compound; symmetry; functional; result
L12 InNi3; -; r2SCAN; cell volume (4 atoms) 50.60 Å³
Sc5Si4; P41212; r2SCAN; unit-cell volume (36 atoms) 681.8 Å³
α-potassium lutetium double tungstate; -; SCAN; "unit cell volume (48 atoms) 611.0 Å³; volume per atom 12.73 Å³"
cubic In8Mg8Ni7Rh8Ru; F-43m, #216; r2SCAN; "unit cell volume 1930 Å³; number of atoms in the cell 128"
monoclinic Ag8BGa7O16; C2/m, #12; r²SCANh; "volume of the conventional unit cell 732.2 Å³; number of atoms in the cell 64"
triclinic C6H8B2O4; P-1, #2; SevenNet-l3i5+D3(BJ) (machine-learned potential); unit cell volume (Z = 1) 166.0 Å³
tetragonal O4Pb2Ti; I4/mmm, #139; SevenNet-l3i5 (machine-learned potential); unit-cell volume (14 atoms) 202.9 Å³
brown phase BaCuNd2O5; -; r2SCAN; "volume of the unit cell 263.0 Å³; number of formula units Z 2"
monoclinic B5H3O11Sr2; C2, #5; r2SCAN; "volume of the unit cell (Z = 2) 414.1 Å³; volume per atom 9.860 Å³"
monoclinic S4Se2SnW2; Cm, #8; PET-MAD-S 1.6+D3(BJ) (machine-learned potential); "unit cell volume (18 atoms) 371.4 Å³; volume per atom 20.64 Å³"
4H-stannic sulfide; -; PBEsol+D3(BJ); "unit cell volume 128.5 Å³; number of formula units Z 2"
rhombohedral Bi2CaO6Pd; R3, #146; r2SCAN; "cell volume V (hexagonal axes) 421.3 Å³; number of atoms in the cell 30"
BaNb4O6; P4/mmm; r2SCAN; "conventional cell volume 144.4 Å³; number of atoms in the cell 11"
orthorhombic Cd2MnO4; Pbam, #55; r²SCAN+rVV10; "unit cell volume 158.6 Å³; number of atoms in the cell 14; volume per atom 11.33 Å³"
L12 Ag3Au; Pm-3m; PET-OMAD-S (machine-learned potential); cell volume V (Z = 1) 66.59 Å³
Sr2MgGe2O7; P-421m; r2SCAN; volume of the unit cell (Z = 2) 355.4 Å³
rhombohedral KMo2O14Ru3; R-3m, #166; r²SCAN+U; "unit cell volume (hexagonal axes, 60 atoms) 883.2 Å³; volume per atom 14.72 Å³"
rhombohedral NbPSe; R-3m, #166; r²SCAN+rVV10; "unit cell volume (hexagonal axes) 363.6 Å³; number of atoms in the cell 18"
tetragonal CGeO4; I-4, #82; r2SCAN; conventional cell volume (12 atoms) 131.8 Å³
MgZn3Te4; I-42m; SevenNet-l3i5 (machine-learned potential); "unit cell volume 493.0 Å³; number of formula units Z 2"
triclinic Mo6NbS8; P-1, #2; r2SCAN; cell volume (Z = 2) 561.0 Å³
zincblende gallium monophosphide; F-43m, #216; PBE+D3(BJ); "unit cell volume 165.3 Å³; number of atoms in the cell 8"
tetragonal tungsten monophosphide (WP); I41md, #109; PET-OMat-S (machine-learned potential); "volume of the conventional unit cell (8 atoms) 117.4 Å³; volume per atom 14.68 Å³"
trigonal ordered In0.25Al0.75N; P3m1, #156; PBEsol; "volume of the conventional unit cell (8 atoms) 93.18 Å³; volume per atom 11.65 Å³"